First-principles data

formula & symmetry & system & functional & result \\
\hline
Pd$_2$LiK$_3$O$_6$ & C2/m, no. 12 & - & r2SCAN meta-GGA & m$_e$* (19° from [100]) 1.6 m_e; m$_e$*[010] 2.6 m_e; conduction-band effective mass at 19° from the normal to the (001) plane 10 m_e \\
cobalt diphosphide (CoP$_2$) & P2$_1$/c, no. 14 & - & BEEF-vdW & formation energy per atom -0.5 eV/atom \\
Au$_3$Sb$_2$ & C2/c, no. 15 & - & r2SCAN meta-GGA & C$_{abs}$/V of a small sphere in water (400–700 nm) 16 μm²/μm³; C$_{abs}$/V of a small sphere in water (700–1350 nm) 5.1 μm²/μm³ \\
HgMg$_3$Te$_4$ & P$\bar{4}$3m, no. 215 & Tl on the Mg site (Tl$_\text{Mg}$) & the study of a defect (r2SCAN+rVV10, against HSE06's band edges, with one trapped carrier's self-interaction removed) & defect formation energy at mid-gap under the most favorable growth conditions 0.49 eV \\